DFT results

DFT (r2SCAN) run on NaAgLiRhH6 (space group F-43m) finished: low-frequency dielectric constant = 13.6
PET-OMat-S (machine-learned potential) run on Pt4Pd5Ge4 (space group I4/m) finished: Voigt–Reuss–Hill shear modulus = 17.77 GPa, polycrystalline Young's modulus (Hill) = 51.25 GPa, C11 = 146.4 GPa, C12 = 140.3 GPa, C13 = 139.6 GPa, C33 = 216.9 GPa
r²SCAN and r²SCAN+rVV10 run on Ba5OS4 (space group I4) (remark: signs depend on the cell's orientation) finished: electronic part of the linear electro-optic coefficient r51 = 0.11 pm/V, electronic part of the linear electro-optic coefficient r33 = -1.27 pm/V, electronic part of the linear electro-optic coefficient r13 = 0.11 pm/V, electronic part of the linear electro-optic coefficient r41 = 0.00 pm/V
DFT (r2SCAN) run on V3GeC (space group Cmcm), neutral Ge-site vacancy, Ge-rich conditions finished: formation energy of the unrelaxed defect = 2.96 eV, net magnetic moment change Δμ = 0.0 Bohr magnetons
HSE06 + SOC run on BaSnGeO5 (space group C2/c), hole carriers finished: thermoelectric power at 900 K and a carrier density of 1e+18 cm⁻³ = 790 μV/K, thermoelectric power at 900 K and a carrier density of 1e+19 cm⁻³ = 591 μV/K, thermoelectric power at 900 K and a carrier density of 1e+20 cm⁻³ = 393 μV/K, thermoelectric power at 900 K and a carrier density of 1e+21 cm⁻³ = 194 μV/K
vdW-DF run on C4H12Cl2CoN20 (space group P4nc) finished: magnetic moment = 0.03 Bohr magnetons per atom
DFT (r2SCAN) run on tellurium dioxide (TeO2) (space group Fdd2), (100) face finished: surface energy σ = 0.49 J m⁻²
DFT (r2SCAN) run on VMnFe2 (space group P4/mmm) finished: interband ε_2 at 3 eV = 20, interband ε_2 at 5 eV = 9.2
DFT (r2SCAN) run on Ta3NbMo2 (space group I4/mmm), (001) biaxial strain, ε = +0.5% finished: lattice strain perpendicular to the (001) planes = -0.493 %
SCAN run on TaSTe (space group F-43m) finished: density of states within about 0.4 eV of the Fermi energy = 0.677 states/eV per atom
DFT (r2SCAN) run on Y2AgIn3 (space group P3m1) finished: Y 4d partial density of states at the Fermi level per eV per Y atom = 0.32, Ag 4d partial density of states at the Fermi level per eV per Ag atom = 0.028, In 5s partial density of states at the Fermi level per eV per In atom = 0.010, In 5p partial density of states at the Fermi level per eV per In atom = 0.093
DFT (r2SCAN) run on In4SbAsBi2 (space group I-4) finished: lowest zone-center optical phonon frequency (negative if imaginary) = 31.62 cm-1